DFT results

tetragonal Ga2Ni3Nb [P4/mmm] was studied in r2SCAN, where its atomic volume equals 12.6 A^3/atom.